Task: estimate the BEEF-vdW result for Ti6SeO5 (space group P-62m).
Answer: volume of the conventional unit cell 134.4 Å³ and number of formula units Z 1